Calculated properties

At the PBEsol+DMFT level, hexagonal Y3Rh2LiIn3 [P-62m, no. 189] shows a linear specific heat coefficient γ of 10.836 mJ/(mol K²).
According to PBEsol+DMFT, the (0001) surface of RhZn2Ga [P63/mmc] (11.9 Å film) has a linear specific heat coefficient γ of 5.224 mJ/(mol K²).
According to PBEsol+DMFT, rhombohedral Y4PdAu2Zn [R-3m, no. 166] (-1% [11-20] uniaxial strain) has a linear specific heat coefficient γ of 9.456 mJ/(mol K²).
At the PBEsol+DMFT level, trigonal Ni2Au [P-3m1, no. 164] shows a linear specific heat coefficient γ of 59.22 mJ/(mol K²).
At the PBEsol+DMFT level, a (110)-oriented surface of tetragonal CoPd4Al5 [P4/mmm, no. 123] (4.2 Å thick) (remark: doubtful: the k-mesh, or the interpolation on it, may be too coarse) shows a linear specific heat coefficient γ of 13.83 mJ/(mol K²).
According to PBEsol+DMFT, orthorhombic MoC [Cmcm, no. 63] (at p = 4 GPa) has a linear specific heat coefficient γ of 2.512 mJ/(mol K²). Measurements on MoC (phase not stated) at ambient pressure find a Sommerfeld coefficient of 4.4 mJ/(mol K²) (nearly stoichiometric, composition closest to 1:1).
At the PBEsol+DMFT level, tetragonal Cu2SiSe4 [I-42m, no. 121] (biaxial ε_∥ = +1.6%, (110) plane) shows a linear specific heat coefficient γ of 13.678 mJ/(mol K²).
At the PBEsol+DMFT level, MnP-type NiGe (sheared by +2.25% between the [010] and [100] axes) shows a linear specific heat coefficient γ of 1.432 mJ/(mol K²).
At the PBEsol+DMFT level, a (11-20)-oriented surface of hexagonal RuO3 [P6_322, no. 182] (7.1 Å thick) shows a linear specific heat coefficient γ of 8.984 mJ/(mol K²).
At the PBEsol+DMFT level, HfMoZr4N6 [Pm] (-1.2% uniaxial strain along [001]) shows a linear specific heat coefficient γ of 9.41 mJ/(mol K²).
According to PBEsol+DMFT, LuPd2Ga2 [I4/mmm] (on the lattice of LuPd2Si2) has a linear specific heat coefficient γ of 6.705 mJ/(mol K²).
At the PBEsol+DMFT level, tetragonal Sc2FeAl4Sn2 [I4/mmm, no. 139] shows a linear specific heat coefficient γ of 6.615 mJ/(mol K²).